First-principles data

[r2SCAN] cubic Cu4TiS4 (copper titanium sulfide) [#215], temperature: 300: phonon thermal conductivity along the c axis at 300 K from r2SCAN Boltzmann transport calculations = 4.23 W m⁻¹ K⁻¹